Calculated properties

| compound | symmetry | case | method | remark | highest-frequency Γ mode without LO–TO splitting [cm^-1] |
|---|---|---|---|---|---|
| GaAl2B2Sb5 | R3m | -1.5% uniaxial strain along [0001], other dimensions held | PBEsol | without LO-TO splitting | 579 |
| TiPt2In | P4/mmm | - | SOGGA | without LO-TO splitting | 276 |